Calculated properties

crystal  symmetry  method  vibrational frequency with the highest IR intensity [1/cm]  IR intensity of the most intense mode [km/mol]  sum of infrared (IR) band intensities [km/mol]  highest polar longitudinal optical phonon frequency [1/cm]
La6MnGe2S14  P3, trigonal  r2SCAN and PBEsol+U  249  2367  10947  435
CaZnF4  I4_1/amd, tetragonal  r2SCAN  437  502  1396  583
Ba2MnO3  C2/c  r2SCAN+U and HSE06  393  533  3686  612
BaTe4O9  C2/c, monoclinic  r2SCAN  248  2054  12277  793
Sr6Sb2AsP  P2_1/c, monoclinic  r2SCAN+rVV10 and r2SCAN  240  418  2801  268
holmium pentaphosphide  P2_1/m, monoclinic  r2SCAN  479  182  651  485
antimony triselenide  P2_1/c, monoclinic  r2SCAN+rVV10 and r2SCAN  147  394  1224  233
Sr3P6O6N8  P-3, trigonal  r2SCAN  875  6607  23317  1273
K2NaAlF6  Fm-3m  r2SCAN  590  1235  2124  666
BaAgNiF6  C2, monoclinic  r2SCAN+U and HSE06  358  379  1858  488
LiDyS2  R-3m, rhombohedral  r2SCAN  181  1492  2196  359
Mg2V2O7  P-1  r2SCAN  680  2199  10516  1052